First-principles data

At the r2SCAN+rVV10 level, HgZn$_{2}$BeTe$_{4}$ (I$\bar{4}$2m) shows a calculated smallest direct gap of 1.53 eV. According to r2SCAN, Ca$_{2}$Ir$_{2}$ZnAl (Ibam) has a reflectance at 450 nm of 56 %, a reflectance at 550 nm of 59 %, a reflectance at 633 nm of 62 % and a reflectance at 650 nm of 62 %. At the r2SCAN+rVV10 level, Be substituting for Se (site 2 of 2) in epsilon-indium monoselenide (1 in every 16 substituted) (remark: doubtful) shows a substitution energy of 4.24 eV. According to r2SCAN+DMFT at 600 K with a fixed double counting, V$_{5}$Pd$_{4}$Au$_{6}$ (C2/m) (double counting: fixed, bands: r2scan, kelvin: 600) has a smaller of the magnetic-ion shares of the valence and conduction band edge states in DMFT, taken as 0 when no gap exists or a wide band sets it of 0.00 %.